Task: estimate the r²SCAN result for NbRuRhIr (Pmmm).
Answer: bulk modulus K 301 GPa

Task: estimate the PET-OMat-S (machine-learned potential) result for ZrSc7Bi4 (I-42m).
Answer: bulk modulus K 66 GPa

Task: estimate the r²SCAN result for orthorhombic Al4CO4 (Cmc21, No. 36).
Answer: bulk modulus K 138 GPa

Task: estimate the MACE-MPA-0 (machine-learned potential) result for hexagonal PtIr9 (P-6m2, No. 187).
Answer: bulk modulus K 365 GPa